Calculated properties

At the RPBE level, the (100) surface of GaTi4Se4S4 (F-43m) shows a RPBE ΔE_ads(*O) of 0.22 eV, a RPBE-calculated adsorption energy E_ads for CO of -0.42 eV and a relative adsorption energy E_ad(O) − E_ad(CO) at the RPBE level of 0.64 eV.